At the r2SCAN meta-GGA level, Cu₄RhMg₅ [P4/mmm] shows an ε_2 at 3 eV excluding the intraband (Drude) term of 5.6 and an ε_2 at 5 eV excluding the intraband (Drude) term of 3.5. According to r2SCAN meta-GGA, the CdAu₈(301) surface [I4/mmm] has a surface energy per unit area of 0.85 J/m². At the r2SCAN meta-GGA level, YPd2B2C [I4/mmm] shows a per-atom electron population of the occupied Y(4d) states of 1.8, a normalized first moment of the occupied Y 4d projected density of states about E_F of -3.58 eV, a per-atom electron population of the occupied Pd(4d) states of 9.1, a normalized first moment of the occupied Pd 4d projected density of states about E_F of -4.21 eV, a per-atom electron population of the occupied B(2p) states of 2.5 and a normalized first moment of the occupied B 2p projected density of states about E_F of -5.18 eV. At the r2SCAN meta-GGA level, the InPd₂La(112̄0) surface [P6₃/mmc] shows a vacuum work function of 3.47 eV. At the r²SCAN with HSE06 band edges level, F on O's site in Bi7Nb3O18 [P1] (site 1a at 0.31 0.47 0.93, in the growth that favours it most) (remark: further charges may be stable) shows a formation energy E_f of the defect with charge +1 for a Fermi level at the top of the valence band of -1.95 eV. According to SevenNet-0 (machine-learned potential), InCuTb₂C [P4/mmm] has an elastic constant C44 of 24.66 GPa, a highest Γ-point phonon frequency of the simulation cell of 753.3 cm^-1, a Hill-averaged Poisson ratio of 0.347, a v_L (polycrystal) of 3.889 km s⁻¹, a polycrystalline transverse sound velocity of 1.884 km s⁻¹ and an elastic-constant Debye temperature T_D of 230.6 K. According to r2SCAN meta-GGA, Er(OH)3 [P63/m] has a maximum phonon frequency of 3804 cm^-1, a highest Γ-point LO phonon wavenumber of 3804 cm^-1, a phonon band centre of 889 cm^-1, a T_D derived from the average phonon frequency of 1706 K, a largest frequency gap in the phonon band structure of 2930 cm^-1 and a zero-point energy (ZPE) of 165.3 meV atom⁻¹. At the r2SCAN meta-GGA level, CuNa₄KO₂Se [P4/mmm] (under uniaxial strain of +3% in the [001] direction, other dimensions fixed) shows an E(ε) − E(0) of 4.874 meV atom⁻¹ and a longitudinal stress in uniaxial tension (+) or compression (−) of 2.371 GPa. At the r2SCAN meta-GGA level, BiPd₆Fe [P4/mmm] shows a bulk modulus K of 160 GPa. At the r2SCAN meta-GGA level, MgCaSrBa [Pm] (2:2 superlattice) shows a bulk modulus K of 15 GPa. According to r2SCAN meta-GGA, CoMoP [P6̄2m] has a Mo 4d PDOS at E_F (states/eV/Mo atom) of 0.73, a Co 3d PDOS at E_F (states/eV/Co atom) of 0.70 and a P 3p PDOS at E_F (states/eV/P atom) of 0.044. According to r2SCAN meta-GGA, Mg3HgS4 [Pmn21] has an elastic tensor component C11 of 86.2 GPa, an elastic tensor component C12 of 49.0 GPa, an elastic tensor component C13 of 42.2 GPa, an elastic tensor component C22 of 86.0 GPa, an elastic tensor component C23 of 42.1 GPa and an elastic tensor component C33 of 94.4 GPa. According to vdW-DF-cx, CaZnPN [P4/nmm] has a ΔE_f of -0.66 eV per atom. At the r²SCAN with the gap of HSE06, with independent particles level, BiRhZr [F4̄3m] (gap: HSE06, wavelength: 365, period: 100, width: 30, height: 150) shows a n_film(365 nm) of 3.66 and a k (film, λ = 365 nm) of 3.28. According to r2SCAN meta-GGA, Pd₄BaGe₁₂ [Im3̄] has a ΔE_f of -0.22 eV per atom. According to r²SCAN+rVV10, Bi₃Ba₅F [I4/mcm] has a m* of holes parallel to the (001) plane of 0.39 m0 and a m*_h,∥c of 2.0 m0.